Simulation summary

* iron palladium selenide FePd2Se6 (C2/m, monoclinic): r2SCAN+rVV10 formation enthalpy -0.26 eV per atom
* hexagonal Li3P: GGA-PBEsol formation enthalpy -0.71 eV per atom